crystal	symmetry	functional	effective density of states in the valence band at 300 K [cm⁻³]	energy separation to the next valence band of the same spin [eV]	E_VBM − E_VBM(opposite spin) [eV]
rhombohedral Np1 Rb1 Se2	R3̄m, No. 166	r2SCAN+rVV10	1.5e+19	0.24	1.83